{"compound": "ML SnSe/NbN(100) interface", "method": "r2SCAN+rVV10", "remark": "the sheet didn't stay whole", "height of the monolayer above the substrate surface [Å]": 2.78, "WF of the contact [eV]": 3.20, "vacuum level with the sheet relative to that without it [eV]": 0.382}
{"compound": "RuAl(110)/Al-terminated Ti2AlC(0001) (211 MAX structure) interface", "method": "r2SCAN+rVV10", "interfacial spacing d [Å]": 2.06}